{"compound": "rhombohedral CoMn₃Mo₂", "space_group": "R-3m", "method": "r²SCAN", "energy above hull [meV/atom]": 218, "cohesive energy [eV/atom]": 4.17, "states at Fermi level [per eV per atom]": 0.81, "unenhanced Sommerfeld coefficient [mJ/(mol K²)]": 11.40, "density [g/cm³]": 8.92}
{"compound": "tetragonal CuPt₄Ba₂As₃", "space_group": "P-4m2", "method": "r²SCAN", "energy above hull [meV/atom]": 88, "cohesive energy [eV/atom]": 4.69, "states at Fermi level [per eV per atom]": 0.46, "unenhanced Sommerfeld coefficient [mJ/(mol K²)]": 10.8, "density [g/cm³]": 10.85, "formation energy with spin-orbit coupling [eV/atom]": -0.731}
{"compound": "monoclinic Pd₂Ni₆Fe", "space_group": "C2/m", "method": "r²SCAN", "energy above hull [meV/atom]": 50, "cohesive energy [eV/atom]": 4.56, "states at Fermi level [per eV per atom]": 0.77, "unenhanced Sommerfeld coefficient [mJ/(mol K²)]": 16.29, "density [g/cm³]": 9.74}
{"compound": "orthorhombic HgCu₂GeTe₂Se₂", "space_group": "Fmm2", "method": "r2SCAN+rVV10", "energy above hull [meV/atom]": 29, "cohesive energy [eV/atom]": 3.12, "states at Fermi level [per eV per atom]": 0.03, "unenhanced Sommerfeld coefficient [mJ/(mol K²)]": 0.64, "density [g/cm³]": 6.62, "formation energy with spin-orbit coupling [eV/atom]": -0.188}
{"compound": "orthorhombic Ga₂Co₃Mn", "space_group": "Cmmm", "method": "r²SCAN", "energy above hull [meV/atom]": 14, "cohesive energy [eV/atom]": 4.05, "states at Fermi level [per eV per atom]": 0.44, "unenhanced Sommerfeld coefficient [mJ/(mol K²)]": 6.24, "density [g/cm³]": 8.73}
{"compound": "orthorhombic VCoNiS₄", "space_group": "Imma", "method": "r²SCAN", "energy above hull [meV/atom]": 65, "cohesive energy [eV/atom]": 4.42, "states at Fermi level [per eV per atom]": 0.64, "unenhanced Sommerfeld coefficient [mJ/(mol K²)]": 10.64, "density [g/cm³]": 4.56}
{"compound": "monoclinic Hf₈C₃N₄", "space_group": "C2/m", "method": "r²SCAN", "energy above hull [meV/atom]": 25, "cohesive energy [eV/atom]": 7.70, "states at Fermi level [per eV per atom]": 0.18, "unenhanced Sommerfeld coefficient [mJ/(mol K²)]": 6.3, "density [g/cm³]": 13.2, "formation energy with spin-orbit coupling [eV/atom]": -1.501}
{"compound": "orthorhombic HfFe₂Si", "space_group": "Cmcm", "method": "r²SCAN", "energy above hull [meV/atom]": 104, "cohesive energy [eV/atom]": 5.50, "states at Fermi level [per eV per atom]": 0.48, "unenhanced Sommerfeld coefficient [mJ/(mol K²)]": 4.52, "density [g/cm³]": 9.35, "formation energy with spin-orbit coupling [eV/atom]": -0.412}
{"compound": "orthorhombic PdNi₂Fe₃", "space_group": "Cmmm", "method": "r²SCAN", "energy above hull [meV/atom]": 25, "cohesive energy [eV/atom]": 4.65, "states at Fermi level [per eV per atom]": 0.55, "unenhanced Sommerfeld coefficient [mJ/(mol K²)]": 7.86, "density [g/cm³]": 9.01}
{"compound": "hexagonal Rh₃Th₇", "space_group": "P6₃mc", "experiment": "density = 11.71 g/cm³ (D10_2, X-ray diffraction), formation enthalpy = -757.3 kJ/mol (hexagonal, 298 K)", "method": "r²SCAN", "energy above hull [meV/atom]": 0.0, "cohesive energy [eV/atom]": 6.40, "states at Fermi level [per eV per atom]": 1.05, "unenhanced Sommerfeld coefficient [mJ/(mol K²)]": 24.6, "density [g/cm³]": 11.76, "formation energy with spin-orbit coupling [eV/atom]": -0.620}
{"compound": "orthorhombic SnLa₂Se₅", "space_group": "Pbam", "experiment": "SnLa2Se5 (tetragonal): density = 6.23 g/cm³", "method": "r2SCAN+rVV10", "energy above hull [meV/atom]": 0.0, "cohesive energy [eV/atom]": 4.85, "states at Fermi level [per eV per atom]": 0.05, "unenhanced Sommerfeld coefficient [mJ/(mol K²)]": 0.88, "density [g/cm³]": 6.44, "formation energy with spin-orbit coupling [eV/atom]": -1.665}
{"compound": "monoclinic HgAc₂IO₈", "space_group": "C2/m", "method": "r²SCAN", "energy above hull [meV/atom]": 56, "cohesive energy [eV/atom]": 4.38, "states at Fermi level [per eV per atom]": 0.34, "unenhanced Sommerfeld coefficient [mJ/(mol K²)]": 9.6, "density [g/cm³]": 7.66, "formation energy with spin-orbit coupling [eV/atom]": -1.745}
{"compound": "tetragonal InNi₂CoC", "space_group": "P4/mmm", "method": "r²SCAN", "energy above hull [meV/atom]": 98, "cohesive energy [eV/atom]": 4.81, "states at Fermi level [per eV per atom]": 0.43, "unenhanced Sommerfeld coefficient [mJ/(mol K²)]": 5.10, "density [g/cm³]": 8.91}
{"compound": "Mg3GaSn2", "space_group": "C2/c", "method": "r²SCAN", "energy above hull [meV/atom]": 137, "cohesive energy [eV/atom]": 2.48, "states at Fermi level [per eV per atom]": 0.37, "unenhanced Sommerfeld coefficient [mJ/(mol K²)]": 5.22, "density [g/cm³]": 4.78, "formation energy with spin-orbit coupling [eV/atom]": -0.064}
{"compound": "La6SbAs2Se3", "space_group": "C2/m", "method": "r2SCAN+rVV10", "energy above hull [meV/atom]": 13, "cohesive energy [eV/atom]": 5.56, "states at Fermi level [per eV per atom]": 0.40, "unenhanced Sommerfeld coefficient [mJ/(mol K²)]": 11.3, "density [g/cm³]": 6.26, "formation energy with spin-orbit coupling [eV/atom]": -2.032}
{"compound": "tetragonal PdMo₄Ti₅", "space_group": "P4/mmm", "method": "r²SCAN", "energy above hull [meV/atom]": 70, "cohesive energy [eV/atom]": 5.18, "states at Fermi level [per eV per atom]": 1.28, "unenhanced Sommerfeld coefficient [mJ/(mol K²)]": 30.1, "density [g/cm³]": 7.73}